Simulation summary

VNb<sub>2</sub>Pt (#131) | PBEsol+DMFT | γ 23.448 mJ/(mol K²)
Ni<sub>2</sub>Ga<sub>2</sub>Si (#164) | PBEsol+DMFT | γ 3.040 mJ/(mol K²)
Fe<sub>3</sub>AlSi<sub>2</sub> (#123) | PBEsol+DMFT | γ 10.902 mJ/(mol K²)
MnFeCo<sub>6</sub> (#47) | PBEsol+DMFT | γ 77.152 mJ/(mol K²)
Hf<sub>2</sub>NbSe<sub>2</sub>Te<sub>4</sub> (#156) | PBEsol+DMFT | γ 10.584 mJ/(mol K²)
CoPdNi (#44) | PBEsol+DMFT | γ 98.19 mJ/(mol K²)
CoGe (#62) | PBEsol+DMFT | γ 5.368 mJ/(mol K²)
MgLa<sub>2</sub>NiIn (#123), strained +4.5% in shear between [110] and [001] | PBEsol+DMFT | γ 10.335 mJ/(mol K²)